Computed values

monoclinic TlBa2ReN4 (P2_1/m, monoclinic) | DFT-r2SCAN | non-SOC r2SCAN band gap 2.27 eV
TaNbS4 (Pm), (001) surface | r²SCAN+rVV10 | surface formation energy 0.19 J/m2